First-principles data

Ca5Si2N6 (C2/m), p-type carriers / HSE06 + spin-orbit coupling / thermopower at 900 K for a doping level of 1e+18 cm⁻³: 749 μV K⁻¹ / thermopower at 900 K for a doping level of 1e+19 cm⁻³: 551 μV K⁻¹ / thermopower at 900 K for a doping level of 1e+20 cm⁻³: 353 μV K⁻¹ / thermopower at 900 K for a doping level of 1e+21 cm⁻³: 160 μV K⁻¹
Si2BP (I-42d), electrons / HSE06 + spin-orbit coupling / thermopower at 900 K for a doping level of 1e+18 cm⁻³: -527 μV K⁻¹ / thermopower at 900 K for a doping level of 1e+19 cm⁻³: -412 μV K⁻¹ / thermopower at 900 K for a doping level of 1e+20 cm⁻³: -223 μV K⁻¹ / thermopower at 900 K for a doping level of 1e+21 cm⁻³: -78 μV K⁻¹
La2YScO6 (P21/c), holes / HSE06 + spin-orbit coupling / thermopower at 900 K for a doping level of 1e+18 cm⁻³: 850 μV K⁻¹ / thermopower at 900 K for a doping level of 1e+19 cm⁻³: 651 μV K⁻¹ / thermopower at 900 K for a doping level of 1e+20 cm⁻³: 453 μV K⁻¹ / thermopower at 900 K for a doping level of 1e+21 cm⁻³: 256 μV K⁻¹
Ca2Si5N8 (Cc), electron carriers / r²SCAN + spin-orbit coupling / thermopower at 900 K for a doping level of 1e+18 cm⁻³: -568 μV K⁻¹ / thermopower at 900 K for a doping level of 1e+19 cm⁻³: -371 μV K⁻¹ / thermopower at 900 K for a doping level of 1e+20 cm⁻³: -185 μV K⁻¹ / thermopower at 900 K for a doping level of 1e+21 cm⁻³: -53 μV K⁻¹
Zr2SbP (P63/mmc), electrons / HSE06 + spin-orbit coupling / thermopower at 900 K for a doping level of 1e+18 cm⁻³: -22 μV K⁻¹ / thermopower at 900 K for a doping level of 1e+19 cm⁻³: -22 μV K⁻¹ / thermopower at 900 K for a doping level of 1e+20 cm⁻³: -25 μV K⁻¹ / thermopower at 900 K for a doping level of 1e+21 cm⁻³: -37 μV K⁻¹
AgCuInGaTe4 (I-4), electrons / HSE06 + spin-orbit coupling / thermopower at 900 K for a doping level of 1e+18 cm⁻³: -376 μV K⁻¹ / thermopower at 900 K for a doping level of 1e+19 cm⁻³: -209 μV K⁻¹ / thermopower at 900 K for a doping level of 1e+20 cm⁻³: -134 μV K⁻¹
Li2B6O9F2 (Cc), electrons / HSE06 + spin-orbit coupling / thermopower at 900 K for a doping level of 1e+18 cm⁻³: -580 μV K⁻¹ / thermopower at 900 K for a doping level of 1e+19 cm⁻³: -383 μV K⁻¹ / thermopower at 900 K for a doping level of 1e+20 cm⁻³: -193 μV K⁻¹ / thermopower at 900 K for a doping level of 1e+21 cm⁻³: -41 μV K⁻¹
ordered Sn0.5Ge0.5Te (R3m), p-type carriers / r²SCAN + spin-orbit coupling (remark: The undoped crystal's own electrons and holes change the coefficient by 10 μV/K or more up to 10¹⁹ per cm³ at 300 K, up to 10²⁰ at 600 K and up to 10²⁰ at 900 K, and the second set's often at heavier doping and lower temperature too. Those values, of which some even have their sign reversed, hang on the overlap, and on giving electrons and holes the same relaxation time. r2SCAN can close a real gap. HSE06 gives these bands a gap of 0.05 eV) / thermopower at 900 K for a doping level of 1e+18 cm⁻³: -90 μV K⁻¹ / thermopower at 900 K for a doping level of 1e+19 cm⁻³: -83 μV K⁻¹ / thermopower at 900 K for a doping level of 1e+21 cm⁻³: 52 μV K⁻¹
GeS (P4/nmm), electrons / HSE06 + spin-orbit coupling / thermopower at 900 K for a doping level of 1e+18 cm⁻³: -696 μV K⁻¹ / thermopower at 900 K for a doping level of 1e+19 cm⁻³: -519 μV K⁻¹ / thermopower at 900 K for a doping level of 1e+20 cm⁻³: -329 μV K⁻¹ / thermopower at 900 K for a doping level of 1e+21 cm⁻³: -163 μV K⁻¹
scandium(III) sulfide (Sc2S3) (Fddd), electron carriers / HSE06 + spin-orbit coupling / thermopower at 900 K for a doping level of 1e+18 cm⁻³: -658 μV K⁻¹ / thermopower at 900 K for a doping level of 1e+19 cm⁻³: -460 μV K⁻¹ / thermopower at 900 K for a doping level of 1e+20 cm⁻³: -265 μV K⁻¹ / thermopower at 900 K for a doping level of 1e+21 cm⁻³: -95 μV K⁻¹
SrZn2As2 (P-3m1), electrons / r²SCAN + spin-orbit coupling (remark: The undoped crystal's own electrons and holes change the coefficient by 10 μV/K or more up to 10¹⁸ per cm³ at 900 K, and the second set's often at heavier doping and lower temperature too. Those values hang on the gap, and on giving electrons and holes the same relaxation time. r2SCAN usually makes a gap too narrow. HSE06 gives these bands a gap of 1.05 eV) / thermopower at 900 K for a doping level of 1e+18 cm⁻³: -367 μV K⁻¹ / thermopower at 900 K for a doping level of 1e+19 cm⁻³: -329 μV K⁻¹ / thermopower at 900 K for a doping level of 1e+20 cm⁻³: -161 μV K⁻¹ / thermopower at 900 K for a doping level of 1e+21 cm⁻³: -86 μV K⁻¹
Zn2OSe (I-42d), p-type carriers / HSE06 + spin-orbit coupling / thermopower at 900 K for a doping level of 1e+18 cm⁻³: 810 μV K⁻¹ / thermopower at 900 K for a doping level of 1e+19 cm⁻³: 611 μV K⁻¹ / thermopower at 900 K for a doping level of 1e+20 cm⁻³: 413 μV K⁻¹ / thermopower at 900 K for a doping level of 1e+21 cm⁻³: 217 μV K⁻¹
MoIn6O12 (R-3), p-type carriers / r²SCAN + spin-orbit coupling (remark: The holes are so heavy that they may hop rather than move in bands, which the calculation assumes) / thermopower at 900 K for a doping level of 1e+18 cm⁻³: 902 μV K⁻¹ / thermopower at 900 K for a doping level of 1e+19 cm⁻³: 703 μV K⁻¹ / thermopower at 900 K for a doping level of 1e+20 cm⁻³: 505 μV K⁻¹ / thermopower at 900 K for a doping level of 1e+21 cm⁻³: 310 μV K⁻¹
RbLi2N3H6 (Cmcm), p-type carriers / HSE06 + spin-orbit coupling / thermopower at 900 K for a doping level of 1e+18 cm⁻³: 754 μV K⁻¹ / thermopower at 900 K for a doping level of 1e+19 cm⁻³: 556 μV K⁻¹ / thermopower at 900 K for a doping level of 1e+20 cm⁻³: 358 μV K⁻¹ / thermopower at 900 K for a doping level of 1e+21 cm⁻³: 162 μV K⁻¹
Ag2ZnSiSe4 (I-4), electrons / HSE06 + spin-orbit coupling / thermopower at 900 K for a doping level of 1e+18 cm⁻³: -400 μV K⁻¹ / thermopower at 900 K for a doping level of 1e+19 cm⁻³: -211 μV K⁻¹ / thermopower at 900 K for a doping level of 1e+20 cm⁻³: -74 μV K⁻¹
GaSiO3 (P-31m), electron carriers / HSE06 + spin-orbit coupling / thermopower at 900 K for a doping level of 1e+18 cm⁻³: -568 μV K⁻¹ / thermopower at 900 K for a doping level of 1e+19 cm⁻³: -374 μV K⁻¹ / thermopower at 900 K for a doping level of 1e+20 cm⁻³: -208 μV K⁻¹ / thermopower at 900 K for a doping level of 1e+21 cm⁻³: -127 μV K⁻¹